Computed values

We ran r2SCAN+rVV10 on Cm2SiI2 (space group P-3m1) and found that its distance to the convex hull is 0.0 meV/atom, its atomisation energy per atom is 4.38 eV/atom, its total density of states (TDOS) at E_F is 0.12 per eV per atom, its bare electronic specific heat coefficient γ is 0.34 ×10⁻⁴ k_B/K per atom, its calculated density is 7.65 g cm⁻³ and its M_tot is 14 μB per formula unit.

When RhPd12Pt3 (space group P4/mmm) is calculated with r2SCAN, the distance to the convex hull is 22 meV/atom, the atomisation energy per atom is 4.48 eV/atom, the total density of states (TDOS) at E_F is 1.40 per eV per atom, the bare electronic specific heat coefficient γ is 52.6 mJ/(mol K²), the calculated density is 13.64 g cm⁻³ and the E_form (SOC) is -0.002 eV/atom.

We ran r2SCAN on Hf4CuGa (space group P4/mcc) and found that its distance to the convex hull is 45 meV/atom, its atomisation energy per atom is 5.63 eV/atom, its total density of states (TDOS) at E_F is 1.06 per eV per atom, its bare electronic specific heat coefficient γ is 14.94 mJ/(mol K²), its calculated density is 12.3 g cm⁻³ and its E_form (SOC) is -0.268 eV/atom.

We ran r2SCAN+U+rVV10 on TlAg2MnBr6 (space group R3) and found that its distance to the convex hull is 60 meV/atom, its total density of states (TDOS) at E_F is 0.49 per eV per atom, its bare electronic specific heat coefficient γ is 11.7 mJ/(mol K²), its calculated density is 5.61 g cm⁻³ and its E_form (SOC) is -0.694 eV/atom.

When RuPt3 (space group P4/mmm) is calculated with r2SCAN, the distance to the convex hull is 3 meV/atom, the atomisation energy per atom is 5.85 eV/atom, the total density of states (TDOS) at E_F is 1.19 per eV per atom, the bare electronic specific heat coefficient γ is 11.16 mJ/(mol K²), the calculated density is 19.22 g cm⁻³ and the E_form (SOC) is -0.011 eV/atom.

We ran r2SCAN on Ba4Nb4O11 (space group P4/mmm) and found that its distance to the convex hull is 83 meV/atom, its atomisation energy per atom is 6.36 eV/atom, its total density of states (TDOS) at E_F is 0.22 per eV per atom, its bare electronic specific heat coefficient γ is 10.1 mJ/(mol K²) and its calculated density is 6.61 g cm⁻³.

We ran r2SCAN on Fr2In(IO3)6 (space group R-3) and found that its distance to the convex hull is 42 meV/atom, its total density of states (TDOS) at E_F is 0.40 per eV per atom, its bare electronic specific heat coefficient γ is 25.6 mJ/(mol K²), its calculated density is 5.45 g cm⁻³ and its E_form (SOC) is -0.634 eV/atom.

When MnPd2Au3 (space group Fddd) is calculated with r2SCAN, the distance to the convex hull is 48 meV/atom, the atomisation energy per atom is 3.86 eV/atom, the total density of states (TDOS) at E_F is 0.32 per eV per atom, the bare electronic specific heat coefficient γ is 4.50 mJ/(mol K²), the calculated density is 14.62 g cm⁻³ and the E_form (SOC) is -0.257 eV/atom.

When Zr2VCo3 (space group P6_3/mmc) is calculated with r2SCAN, the distance to the convex hull is 62 meV/atom, the atomisation energy per atom is 5.24 eV/atom, the total density of states (TDOS) at E_F is 1.07 per eV per atom, the bare electronic specific heat coefficient γ is 15.18 mJ/(mol K²) and the calculated density is 8.00 g cm⁻³.

When RuZn4 (space group I4/m) is calculated with r2SCAN, the distance to the convex hull is 81 meV/atom, the atomisation energy per atom is 2.52 eV/atom, the total density of states (TDOS) at E_F is 0.27 per eV per atom, the bare electronic specific heat coefficient γ is 3.10 mJ/(mol K²) and the calculated density is 8.84 g cm⁻³.

When MnNiRh4Ga2 (space group P4/mmm) is calculated with r2SCAN, the distance to the convex hull is 0.0 meV/atom, the atomisation energy per atom is 4.97 eV/atom, the total density of states (TDOS) at E_F is 0.28 per eV per atom, the bare electronic specific heat coefficient γ is 5.28 mJ/(mol K²) and the calculated density is 10.35 g cm⁻³.

We ran r2SCAN+U on Ac3CuMn2O9 (space group P-3m1) and found that its distance to the convex hull is 0.0 meV/atom, its total density of states (TDOS) at E_F is 0.07 per eV per atom, its bare electronic specific heat coefficient γ is 2.6 mJ/(mol K²), its calculated density is 9.03 g cm⁻³ and its E_form (SOC) is -2.821 eV/atom.

We ran r2SCAN on YCu3Si2 (space group C2/m) and found that its distance to the convex hull is 56 meV/atom, its atomisation energy per atom is 4.66 eV/atom, its total density of states (TDOS) at E_F is 0.25 per eV per atom, its bare electronic specific heat coefficient γ is 3.60 mJ/(mol K²) and its calculated density is 6.13 g cm⁻³.

We ran r2SCAN+rVV10 on VMoTeSe3 (space group P3m1) and found that its distance to the convex hull is 79 meV/atom, its atomisation energy per atom is 4.27 eV/atom, its total density of states (TDOS) at E_F is 0.12 per eV per atom, its bare electronic specific heat coefficient γ is 1.74 mJ/(mol K²), its calculated density is 6.50 g cm⁻³ and its E_form (SOC) is -0.671 eV/atom.

We ran r2SCAN on Sc2NiIn (space group P4/mmm) and found that its distance to the convex hull is 29 meV/atom, its atomisation energy per atom is 4.29 eV/atom, its total density of states (TDOS) at E_F is 0.52 per eV per atom, its bare electronic specific heat coefficient γ is 4.92 mJ/(mol K²) and its calculated density is 5.76 g cm⁻³.

When YSc5Zn6 (space group Immm) is calculated with r2SCAN, the distance to the convex hull is 11 meV/atom, the atomisation energy per atom is 3.15 eV/atom, the total density of states (TDOS) at E_F is 0.77 per eV per atom, the bare electronic specific heat coefficient γ is 21.8 mJ/(mol K²) and the calculated density is 5.10 g cm⁻³.

When PdPt3Si2 (space group Pmc2_1) is calculated with r2SCAN, the distance to the convex hull is 54 meV/atom, the atomisation energy per atom is 5.78 eV/atom, the total density of states (TDOS) at E_F is 0.16 per eV per atom, the bare electronic specific heat coefficient γ is 2.28 mJ/(mol K²), the calculated density is 14.2 g cm⁻³ and the E_form (SOC) is -0.671 eV/atom.

When TiNi7Sb2As2 (space group I4/mmm) is calculated with r2SCAN, the distance to the convex hull is 78 meV/atom, the atomisation energy per atom is 4.29 eV/atom, the total density of states (TDOS) at E_F is 0.39 per eV per atom, the bare electronic specific heat coefficient γ is 11.0 mJ/(mol K²), the calculated density is 7.72 g cm⁻³ and the E_form (SOC) is -0.283 eV/atom.

We ran r2SCAN on Zr6ZnGa5 (space group Immm) and found that its distance to the convex hull is 125 meV/atom, its atomisation energy per atom is 4.68 eV/atom, its total density of states (TDOS) at E_F is 0.65 per eV per atom, its bare electronic specific heat coefficient γ is 18.4 mJ/(mol K²) and its calculated density is 7.16 g cm⁻³.

We ran r2SCAN on YAu4Si2 (space group Cmmm) and found that its distance to the convex hull is 0.0 meV/atom, its atomisation energy per atom is 4.35 eV/atom, its total density of states (TDOS) at E_F is 0.28 per eV per atom, its bare electronic specific heat coefficient γ is 4.55 mJ/(mol K²), its calculated density is 12.14 g cm⁻³ and its E_form (SOC) is -0.492 eV/atom.

When TmFe5P3 (space group Pnma) is calculated with r2SCAN, the distance to the convex hull is 8 meV/atom, the total density of states (TDOS) at E_F is 0.46 per eV per atom, the bare electronic specific heat coefficient γ is 9.72 mJ/(mol K²), the calculated density is 7.64 g cm⁻³ and the net magnetic moment excluding 4f moments is 0.00 μB per formula unit.

When Nb2VB2 (space group P4/mbm) is calculated with r2SCAN, the distance to the convex hull is 0.0 meV/atom, the atomisation energy per atom is 6.76 eV/atom, the total density of states (TDOS) at E_F is 0.32 per eV per atom, the bare electronic specific heat coefficient γ is 3.75 mJ/(mol K²) and the calculated density is 7.30 g cm⁻³.

We ran r2SCAN on Ag4MgPd3O8 (space group C2/m) and found that its distance to the convex hull is 0.0 meV/atom, its atomisation energy per atom is 3.74 eV/atom, its total density of states (TDOS) at E_F is 0.27 per eV per atom, its bare electronic specific heat coefficient γ is 10.2 mJ/(mol K²) and its calculated density is 7.22 g cm⁻³.

We ran r2SCAN on V12AlSb3 (space group Pmmm) and found that its distance to the convex hull is 31 meV/atom, its atomisation energy per atom is 4.45 eV/atom, its total density of states (TDOS) at E_F is 0.88 per eV per atom, its bare electronic specific heat coefficient γ is 33.1 mJ/(mol K²), its calculated density is 7.17 g cm⁻³ and its E_form (SOC) is -0.245 eV/atom.